## La2TaNbN4O2 (Pm)
DFT-HSE06 results
unit-cell volume: 132.9 Å³
number of formula units Z: 1

## Ag$_3$TaTe$_4$ (P$\bar{4}$3m)
r2SCAN+rVV10 results
cell volume V (8 atoms): 256.6 Å³

## CdSb (Pbca)
optB88-vdW results
unit cell volume (Z = 8): 479.7 Å³

## Fe$_2$CoPdNi$_4$ (Pmmm)
PET-OMat-S (machine-learned potential) results
cell volume (Z = 1): 93.24 Å³
volume per atom: 11.66 Å³

## SrPtCuZn (R3m)
vdW-DF3-opt2 results
unit cell volume (hexagonal axes, Z = 3): 251.9 Å³

## Co2Pd3Pt3 (Fmmm)
DFT-PBEsol results
remark: not the ground state
cell volume (Z = 4): 444.5 Å³
volume per atom: 13.89 Å³

## CdZnSSe (Pmm2)
DFT-PBE results
cell volume: 98.89 Å³
number of atoms in the cell: 4

## InScO2 (Ima2)
DFT-r2SCAN results
unit cell volume: 268.3 Å³
number of formula units Z: 4

## CaSc$_3$V$_2$Mo$_2$C$_8$ (P3m1)
DFT-PBEsol results
unit-cell volume (16 atoms): 175.5 Å³

## Pu$_2$Cl$_2$F$_3$ (C2/m)
r2SCAN+U results
cell volume V: 259.7 Å³
number of atoms in the cell: 14

## Ti$_2$CO$_2$ (I$\bar{4}$m2)
DFT-PBE results
conventional cell volume: 136.3 Å³
number of atoms in the cell: 10

## MnFeF$_4$ (I4$_1$md)
r2SCAN+U+rVV10 results
unit cell volume: 302.2 Å³
number of atoms in the cell: 24

## W$_7$Ir (C2/m)
r2SCAN+SOC results
unit cell volume (16 atoms): 251.8 Å³

## LiCaAlN$_2$ (P2$_1$/c)
DFT-r2SCAN results
volume of the unit cell: 227.6 Å³
number of atoms in the cell: 20
volume per atom: 11.38 Å³

## Hf$_2$ZrCN$_2$ (Pm)
DFT-r2SCAN results
cell volume: 144.1 Å³
number of atoms in the cell: 12

## Cs3As (P63cm)
RPBE results
volume of the unit cell: 1344 Å³
number of formula units Z: 6